DFT results

Task: estimate the r²SCAN+rVV10 result for HfMnTe₄ [P2/m].
Answer: modulus of the hafnium nuclear quadrupole coupling e²Qq/h 599 MHz and position of the highest-frequency peak in the hafnium NQR spectrum 116 MHz

Q: What does r²SCAN+rVV10 give for CsGeSSe₂Tl [P-1]?
A: The modulus of the sulfur nuclear quadrupole coupling e²Qq/h is 23.9 MHz and the position of the highest-frequency peak in the sulfur NQR spectrum is 12.7 MHz.

Q: What does DFT-r2SCAN give for MnB [I41/amd]?
A: The modulus of the boron nuclear quadrupole coupling e²Qq/h is 0.079 MHz and the position of the highest-frequency peak in the boron NQR spectrum is 0.044 MHz.

Q: What does DFT-r2SCAN give for HfNbSb [Pnma]?
A: The modulus of the niobium nuclear quadrupole coupling e²Qq/h is 51.0 MHz, the position of the highest-frequency peak in the niobium NQR spectrum is 8.26 MHz, the electric field gradient V_zz at Sb is 6.51 ×10²¹ V/m², the EFG asymmetry parameter η at the Sb site is 0.30, the modulus of the antimony nuclear quadrupole coupling e²Qq/h is 85.4 MHz and the position of the highest-frequency peak in the antimony NQR spectrum is 25.2 MHz.